Calculated properties

| compound | space group | method | net spin moment [Bohr magnetons per atom] |
|---|---|---|---|
| Ta3BC2 | Cmcm | r²SCAN | 0.00 |